Computed values

[r2SCAN+U] Li2MnFeO4 (C2/c): volume of the unit cell (Z = 4) = 293.1 Å³
[rigid-ion Morse (force field)] Zr2TiO6 (P-3m1): unit cell volume = 96.19 Å³, number of atoms in the cell = 9, volume per atom = 10.69 Å³
[rev-vdW-DF2] ordered Mo0.75W0.25Se2 (Imm2): volume of the conventional unit cell (24 atoms) = 493.3 Å³
[DFT-r2SCAN] orthorhombic copper germanium selenide: cell volume V = 258.9 Å³, number of formula units Z = 2
[BEEF-vdW] IrI3 (P-31m): conventional cell volume (8 atoms) = 301.3 Å³
[r2SCAN+rVV10] BaLu2Hf4S12 (C2/m): volume of the conventional unit cell = 1031 Å³, number of atoms in the cell = 38
[DFT-r2SCAN] BaZnInGa2 (Imm2): cell volume V (Z = 2) = 238.0 Å³
[DFT-r2SCAN] Li2Mg6Cu (P-3m1): unit cell volume = 173.9 Å³, number of formula units Z = 1
[DFT-r2SCAN] antiperovskite Ca3SnO (Pm-3m): cell volume (5 atoms) = 112.5 Å³
[DFT-r2SCAN] BaSmNi2O6 (P4/mmm): unit-cell volume (Z = 1) = 111.8 Å³, volume per atom = 11.18 Å³
[DFT-r2SCAN] ZrTaNb4N6 (P-6m2): unit-cell volume = 130.1 Å³, number of formula units Z = 1
[DFT-PBE] VAg4Cd (Cmc21): volume of the conventional unit cell = 446.6 Å³, number of formula units Z = 4
[DFT-PBE] alpha-cristobalite silicon(IV) oxide: volume of the unit cell = 183.1 Å³, number of atoms in the cell = 12
[EAM (force field)] Al4CoNi (P2/m): unit cell volume = 91.76 Å³, number of formula units Z = 1
[PET-MAD-S 1.6 (machine-learned potential)] orthorhombic Ga2Se3 (Imm2): unit cell volume (10 atoms) = 253.2 Å³
[DFT-PBEsol] Ba2Cu2STe2 (C2/m): conventional cell volume (Z = 2) = 370.0 Å³
[DFT-HSE06] MgPb2Zn3Te6 (Pmm2): unit-cell volume = 423.7 Å³, number of atoms in the cell = 12
[r2SCAN+rVV10] UPd2Ge2 (I4/mmm): volume of the conventional unit cell = 182.4 Å³, number of atoms in the cell = 10, volume per atom = 18.24 Å³
[r2SCAN+rVV10] Mg4HfSnO8 (C2/m): unit cell volume = 323.2 Å³, number of atoms in the cell = 28, volume per atom = 11.54 Å³
[r2SCAN+rVV10] HfNb2O7 (P21/c): unit cell volume (Z = 4) = 484.8 Å³
[DFT-PBEsol] Co6PtNi (P-6m2): conventional cell volume = 88.35 Å³, number of atoms in the cell = 8, volume per atom = 11.04 Å³
[DFT-r2SCAN] Sc2HfTiIr4 (Pm): volume of the conventional unit cell = 131.3 Å³, number of formula units Z = 1, volume per atom = 16.41 Å³
[DFT-PBEsol] Li2ZnTiO4 (P21): conventional cell volume (48 atoms) = 538.6 Å³
[DFT-PBEsol] half-Heusler TiIrSb: unit-cell volume = 227.6 Å³, number of formula units Z = 4